Simulation summary

At the r2SCAN level, Sc$_{6}$SiTe$_{5}$ (C2/m) shows a minimum distance between any two atoms of 2.621 Å.